MgBe$_{3}$Se$_{4}$ (P$\bar{4}$3m, cubic) was studied in DFT (PBEsol), where its hole effective mass (harmonic mean over directions) equals 0.428 m_e, its Voigt–Reuss–Hill shear modulus equals 34.29 GPa, its E$_{VRH}$ equals 88.34 GPa, its C$_{11}$ equals 103.0 GPa and its C$_{12}$ equals 52.68 GPa.

RbLi2BrCl2 (Immm) (-0.8% uniaxial strain parallel to [010]) was studied in r2SCAN+rVV10 (remark: doubtful), where its hole effective mass (harmonic mean over directions) equals 1.464 m_e.

BiSBr (Pnma) (on the lattice of BiSI) was studied in rev-vdW-DF2 (remark: doubtful), where its hole effective mass (harmonic mean over directions) equals 2.076 m_e.

Within DFT-LDA, LiTaOsSi (F-43m) is found to have a hole effective mass (harmonic mean over directions) of 0.484 m_e.

Within rVV10, C$_{22}$H$_{12}$S$_{4}$ (P$\bar{1}$, triclinic) (at 2 GPa) (remark: doubtful: the cell isn't fully relaxed) is found to have a hole effective mass (harmonic mean over directions) of 3.529 m_e.

Within DFT (PBEsol), ordered Ga$_{0.375}$Al$_{0.625}$As$_{0.5}$P$_{0.5}$ (R3m, rhombohedral) is found to have a hole effective mass (harmonic mean over directions) of 0.245 m_e, a Voigt–Reuss–Hill shear modulus of 44.29 GPa, an E$_{VRH}$ of 111.8 GPa, a C$_{11}$ of 146.1 GPa and a C$_{12}$ of 49.22 GPa.

Within TPSS, ordered YSb$_{2}$O$_{4}$Br$_{0.5}$Cl$_{0.5}$ (I4/mmm, tetragonal) is found to have a hole effective mass (harmonic mean over directions) of 0.723 m_e.

Within mBJ, ordered Mg$_{0.5}$Hg$_{0.5}$O (R$\bar{3}$m, rhombohedral) is found to have a hole effective mass (harmonic mean over directions) of 1.661 m_e.

Cu$_{2}$NbVO$_{6}$ (R3, rhombohedral) was studied in r2SCAN meta-GGA (remark: doubtful), where its hole effective mass (harmonic mean over directions) equals 3.570 m_e.

Within r2SCAN+D3(BJ), C6H4F8N2O6 (P-1) (remark: doubtful) is found to have a hole effective mass (harmonic mean over directions) of 5.759 m_e.

Within AM05+U, BeZnCd2S2Se2 (Pm) is found to have a hole effective mass (harmonic mean over directions) of 0.382 m_e.

InAl3P2SbAs (Cm) (+2% biaxial strain in the (100) plane) was studied in r2SCAN+D3(BJ), where its hole effective mass (harmonic mean over directions) equals 0.247 m_e.

ordered Ba$_{0.5}$Sr$_{0.5}$CuSF (P4mm, tetragonal) was studied in DFT (PBEsol), where its hole effective mass (harmonic mean over directions) equals 0.860 m_e.

Within r2SCAN meta-GGA, ordered Li$_{4}$Sn$_{0.5}$Si$_{0.5}$O$_{4}$ (Amm2, orthorhombic) (remark: doubtful) is found to have a hole effective mass (harmonic mean over directions) of 8.618 m_e.

ordered Ag$_{2}$ZnSn$_{0.5}$Ge$_{0.5}$S$_{4}$ (P1, triclinic) was studied in DFT-LDA, where its hole effective mass (harmonic mean over directions) equals 0.330 m_e.

Within MGGAC, RbCuF$_{6}$ (R$\bar{3}$m, rhombohedral) (on the lattice of RbAgF6) (remark: doubtful) is found to have a hole effective mass (harmonic mean over directions) of 5.737 m_e.

Within TASK, Cd2SiGeP3Bi (P1) is found to have a hole effective mass (harmonic mean over directions) of 0.195 m_e.

BiAlTe3 (P21/m) was studied in MVS, where its hole effective mass (harmonic mean over directions) equals 0.302 m_e.

ordered Na$_{0.25}$Li$_{0.75}$Cl$_{0.5}$I$_{0.5}$ (C2, monoclinic) was studied in DFT-LDA (remark: doubtful), where its hole effective mass (harmonic mean over directions) equals 4.917 m_e.

Within GAM, In2Si2O7 (Fd-3m) (-1% biaxial strain in the (001) plane) (remark: doubtful) is found to have a hole effective mass (harmonic mean over directions) of 1.745 m_e.

Within vdW-DF, B$_{3}$N$_{2}$P (Fmm2, orthorhombic) (remark: doubtful) is found to have a hole effective mass (harmonic mean over directions) of 0.477 m_e.

Within HSE06 hybrid DFT, ordered Cs$_{0.75}$Rb$_{0.25}$SrSb (I4mm, tetragonal) is found to have a hole effective mass (harmonic mean over directions) of 0.924 m_e, a Voigt–Reuss–Hill shear modulus of 7.17 GPa, an E$_{VRH}$ of 18.70 GPa, a mixing enthalpy with respect to P4/nmm RbSrSb and P4/nmm CsSrSb of 1.123 meV per atom, a Poisson's ratio (Voigt–Reuss–Hill average) of 0.304 and a polycrystalline longitudinal sound velocity of 2.583 km/s.

CsTl3Cd2Ti2O8 (P-4) was studied in DFT-LDA, where its hole effective mass (harmonic mean over directions) equals 1.544 m_e.

Within optB88-vdW, ordered CdS$_{0.25}$Se$_{0.5}$Te$_{0.25}$ (Cm, monoclinic) is found to have a hole effective mass (harmonic mean over directions) of 0.163 m_e.

beta-KrF$_{2}$ (P4$_{2}$/mnm, tetragonal) (at 2 GPa) was studied in MGGAC, where its hole effective mass (harmonic mean over directions) equals 2.018 m_e.

ScBiV$_{2}$O$_{8}$ (I$\bar{4}$m2, tetragonal) was studied in DFT-LDA, where its hole effective mass (harmonic mean over directions) equals 1.075 m_e and its mixing enthalpy with respect to I41/amd BiVO$_{4}$ and I41/amd ScVO$_{4}$ equals 37.35 meV per atom.

Within rVV10, As$_{4}$O$_{2}$S$_{2}$TeSe (Cm, monoclinic) is found to have a hole effective mass (harmonic mean over directions) of 0.540 m_e.

Within HLE17, SiO$_{2}$ (Cc, monoclinic) (remark: doubtful) is found to have a hole effective mass (harmonic mean over directions) of 2.687 m_e.

CsSrBiBr$_{6}$ (P$\bar{3}$1c, trigonal) (on the lattice of CsCaBiBr6) was studied in DFT (PBEsol), where its hole effective mass (harmonic mean over directions) equals 4.960 m_e.

Ba$_{3}$OS$_{2}$ (P$\bar{3}$m1, trigonal) was studied in r2SCAN meta-GGA, where its hole effective mass (harmonic mean over directions) equals 0.706 m_e.

BaCuAs (P2$_{1}$3, cubic) was studied in DFT-LDA, where its hole effective mass (harmonic mean over directions) equals 0.747 m_e.

ScHOSe (P2$_{1}$/m, monoclinic) was studied in r2SCAN meta-GGA, where its hole effective mass (harmonic mean over directions) equals 0.667 m_e.